CaCO3·H2O [P3_1]
functional: HSE06
calculated E_gap: 7.42 eV

V2TiN [P4/nmm]
functional: Meep, on r2SCAN
wire-grid polarizer extinction ratio at 248 nm: 27.1 dB
wire-grid polarizer transmittance at 248 nm: 49 %

CuC3NH4I [P-1]
functional: r2SCAN+rVV10
elastic modulus c11: 27.7 GPa
elastic modulus c12: 10.8 GPa
elastic modulus c13: 15.7 GPa
elastic modulus c22: 31.2 GPa
elastic modulus c23: 16.5 GPa
elastic modulus c33: 47.9 GPa

LiTeO2Cl [P2_1/m]
functional: r2SCAN+rVV10 shifted to the HSE06 gap
E_onset (direct absorption, α = 1/μm): 4.24 eV
calculated offset of the absorption onset above the band gap: 0.37 eV
E_onset (direct absorption, α = 10/μm): 4.35 eV
absorption coefficient at 589 nm from direct transitions: 0.00 per μm
ideal solar cell efficiency η (thickness L = 0.5 μm, direct absorption): 0.0 %